MACE-MPA-0+D3(BJ) (machine-learned potential) predicts that C22H18N4O6S2 (P21/c) has a volume of the unit cell of 1094 Å³, a number of formula units Z of 2 and a volume per atom of 10.52 Å³. DFT-LDA gives Pb<sub>2</sub>AlNbO<sub>6</sub> (Fm-3m, cubic) a cell volume V (40 atoms) of 464.6 Å³. GGA-PBE gives ScAlN<sub>2</sub> (P4/mmm, tetragonal) a unit cell volume (4 atoms) of 40.82 Å³. Stillinger-Weber (force field) predicts that CdZn<sub>5</sub>Se<sub>6</sub> (R3m, rhombohedral) has a unit cell volume (hexagonal axes, 36 atoms) of 847.5 Å³. GGA-PBEsol gives Al<sub>3</sub>As<sub>2</sub>Sb (Imm2, orthorhombic) a conventional cell volume of 298.4 Å³ and a number of formula units Z of 2. PET-OMat-S (machine-learned potential) predicts that Fe<sub>2</sub>Pd<sub>7</sub> (P-62m, hexagonal) has a cell volume of 133.2 Å³ and a number of formula units Z of 1. r²SCAN predicts that CuCrSe2 (R3m) has a volume of the conventional unit cell (hexagonal axes) of 229.1 Å³ and a number of atoms in the cell of 12. rVV10 gives NbVS4 (C2/m) a cell volume of 453.1 Å³ and a number of atoms in the cell of 24. rSCAN predicts that SnHfO4 (Cmmm) has a volume of the conventional unit cell of 147.4 Å³, a number of formula units Z of 2 and a volume per atom of 12.28 Å³. SevenNet-0 (machine-learned potential) predicts that NiTi<sub>2</sub>S<sub>2</sub>Se<sub>2</sub> (C2/m, monoclinic) has a unit-cell volume of 240.2 Å³ and a number of formula units Z of 2. MACE-MPA-0 (machine-learned potential) gives zinc(II) sulfide (R3m, rhombohedral) a unit cell volume (hexagonal axes) of 485.7 Å³ and a number of atoms in the cell of 24. DFT-LDA gives B1 yttrium mononitride a unit cell volume of 112.0 Å³, a number of atoms in the cell of 8 and a volume per atom of 14.00 Å³.